First-principles data

| compound | symmetry | case | method | remark | 0–0 transition energy for electron capture starting from charge state 0 [eV] | structural relaxation energy after a defect of charge 0 captures an electron [eV] | mean phonon energy Eph for capture of an electron by the 0 charge state [meV] | lower-bound Huang-Rhys factor for capture of an electron by the defect with charge 0 | classical nonradiative multiphonon (NMP) barrier for electron capture in charge state 0 [eV] | Eem (radiative e⁻ capture, initial charge 0) [eV] |
|---|---|---|---|---|---|---|---|---|---|---|
| Sb2S3 | C2/m | Sb on S's site, site 4i at 0.13 0 1.07 | r²SCAN+rVV10 with HSE06 band edges | further charges may be stable | 0.89 | 0.43 | 24 | 18.0 | 0.12 | 0.45 |